Within r2SCAN, harmonic, Ba35O36Pt (Amm2, no. 38) is found to have a ratio of the lowest phonon gap's upper edge to its lower (1 if there is no gap) by r2SCAN of 1.03, a zero-point energy by r2SCAN of 33.5 meV per atom and a vibrational entropy at 298 K by r2SCAN of 2426 J/(mol K).

Within r2SCAN+rVV10, Ca5OSb3 (I4/mcm, no. 140) is found to have an energy above hull of 32 meV/atom, a cohesive energy of 4.15 eV/atom, a states at Fermi level of 0.33 per eV per atom, an unenhanced Sommerfeld coefficient of 6.93 mJ/(mol K²), a density of 4.01 g/cm³ and a formation energy with spin-orbit coupling of -1.674 eV/atom.

Within PBEsol+DMFT, Co3Ni3Pd (R3m, no. 160) is found to have an electronic heat capacity coefficient γ of 133.28 mJ/(mol K²).

Within r2SCAN+rVV10, Ga2I8Na (C2/m, no. 12) is found to have an energy above hull of 61 meV/atom, a cohesive energy of 2.33 eV/atom, a states at Fermi level of 0.36 per eV per atom, an unenhanced Sommerfeld coefficient of 9.3 mJ/(mol K²), a density of 4.46 g/cm³ and a formation energy with spin-orbit coupling of -0.613 eV/atom.

Within PBEsol+DMFT, As2LaNi2 (I4/mmm, no. 139) ((001)-plane biaxial strain: -1.5%) is found to have an electronic heat capacity coefficient γ of 7.690 mJ/(mol K²).

Within r2SCAN, SrZn (Pm-3m, no. 221) is found to have an energy above hull of 39 meV/atom, a cohesive energy of 1.80 eV/atom, a states at Fermi level of 0.66 per eV per atom, an unenhanced Sommerfeld coefficient of 3.10 mJ/(mol K²) and a density of 4.34 g/cm³.

Within r2SCAN, Ni3Rh (C2/m, no. 12) is found to have an energy above hull of 17 meV/atom, a cohesive energy of 4.83 eV/atom, a states at Fermi level of 1.02 per eV per atom, an unenhanced Sommerfeld coefficient of 9.56 mJ/(mol K²) and a density of 10.04 g/cm³.

Within r2SCAN, quasi-harmonic to first order, at constant pressure, with the electrons' part, if any, Hf3Ni3Sb4 (I-43d, no. 220) is found to have a heat capacity at constant pressure at 300 K by r2SCAN of 242 J/(mol K).